Computed values

defect chalcopyrite Ga<sub>2</sub>Te<sub>4</sub>Zn [I-4] by ensemble Monte Carlo (on r²SCAN's valleys corrected by HSE06) → electron drift velocity v<sub>d</sub> at E = 100 kV/cm 0.49 10⁷ cm/s